[DFT-PBEsol] CuCoZnGa in F-43m: magnetic moment = 0.35 μB/formula unit
[hybrid DFT (HSE06)] tetragonal Cd2OS in I-42d, no. 122: magnetic moment per formula unit = 0.00 μB
[DFT (r2SCAN)] tetragonal LiMn2P2 in I4/mmm, no. 139: total spin moment = 0.00 μB/formula unit
[PBEsol+U] orthorhombic Ca2EuZn2 in Cmmm, no. 65 (remark: another spin order may be lower): total magnetic moment = 7.56 μB/formula unit